Simulation summary

r²SCAN gives magnesium metaborate (MgB2O4) (Pbcn) (evaluated at temperature T = 600 K) a lattice thermal conductivity within one 100 nm grain (a) of 2.4 W/(m K), a lattice thermal conductivity within one 100 nm grain (b) of 8.1 W/(m K) and a lattice thermal conductivity within one 100 nm grain (c) of 2.1 W/(m K).

r²SCAN gives the lanthanum rhodium oxide La6RhO12 (R-3) (evaluated at temperature T = 300 K) a lattice thermal conductivity within one 100 nm grain (a) of 2.3 W/(m K), a lattice thermal conductivity within one 100 nm grain (b) of 2.3 W/(m K) and a lattice thermal conductivity within one 100 nm grain (c) of 2.6 W/(m K).

r²SCAN gives Y2CF2 (P-3m1) (at 600 K) a lattice thermal conductivity within one 100 nm grain (a) of 3.5 W/(m K), a lattice thermal conductivity within one 100 nm grain (b) of 3.5 W/(m K) and a lattice thermal conductivity within one 100 nm grain (c) of 2.2 W/(m K).

r²SCAN predicts that iron diboride (FeB2) (Pnma) (evaluated at temperature T = 300 K) has a lattice thermal conductivity within one 100 nm grain (a) of 25 W/(m K), a lattice thermal conductivity within one 100 nm grain (b) of 29 W/(m K) and a lattice thermal conductivity within one 100 nm grain (c) of 28 W/(m K).

r2SCAN+U gives KVOF3 (Pnma) (evaluated at temperature T = 300 K) a lattice thermal conductivity within one 100 nm grain (a) of 0.79 W/(m K), a lattice thermal conductivity within one 100 nm grain (b) of 2.0 W/(m K) and a lattice thermal conductivity within one 100 nm grain (c) of 0.69 W/(m K).

r²SCAN predicts that Ba2LaAg5S6 (C2/m) (at 300 K) has a lattice thermal conductivity within one 100 nm grain (a) of 0.48 W/(m K), a lattice thermal conductivity within one 100 nm grain (b) of 0.70 W/(m K) and a lattice thermal conductivity within one 100 nm grain (c) of 0.48 W/(m K).

r²SCAN gives hafnium fluoride (HfF4) (P4_2/m) (evaluated at temperature T = 600 K) a lattice thermal conductivity within one 100 nm grain (a) of 2.4 W/(m K), a lattice thermal conductivity within one 100 nm grain (b) of 2.4 W/(m K) and a lattice thermal conductivity within one 100 nm grain (c) of 3.4 W/(m K).

r²SCAN gives Sr4Ti5Si4O22 (C2/m) (evaluated at temperature T = 300 K) a lattice thermal conductivity within one 100 nm grain (a) of 2.4 W/(m K), a lattice thermal conductivity within one 100 nm grain (b) of 4.6 W/(m K) and a lattice thermal conductivity within one 100 nm grain (c) of 2.5 W/(m K).

r2SCAN+U predicts that ordered Sr1.5Ca0.5MnO4 (P4mm) (evaluated at temperature T = 300 K) has a lattice thermal conductivity within one 100 nm grain (a) of 4.2 W/(m K), a lattice thermal conductivity within one 100 nm grain (b) of 4.2 W/(m K) and a lattice thermal conductivity within one 100 nm grain (c) of 1.9 W/(m K).

r2SCAN+rVV10 predicts that ordered ZnSnSb0.5As1.5 (C2) (evaluated at temperature T = 300 K) has a lattice thermal conductivity within one 100 nm grain (a) of 5.2 W/(m K), a lattice thermal conductivity within one 100 nm grain (b) of 5.2 W/(m K) and a lattice thermal conductivity within one 100 nm grain (c) of 5.3 W/(m K).

r2SCAN+U predicts that chromic fluoride (CrF3) (R-3c) (evaluated at temperature T = 600 K) has a lattice thermal conductivity within one 100 nm grain (a) of 6.1 W/(m K), a lattice thermal conductivity within one 100 nm grain (b) of 6.1 W/(m K) and a lattice thermal conductivity within one 100 nm grain (c) of 9.5 W/(m K).

r2SCAN+rVV10 gives RbZrS2F (P2_1/m) (evaluated at temperature T = 300 K) a lattice thermal conductivity within one 100 nm grain (a) of 0.85 W/(m K), a lattice thermal conductivity within one 100 nm grain (b) of 2.8 W/(m K) and a lattice thermal conductivity within one 100 nm grain (c) of 0.49 W/(m K).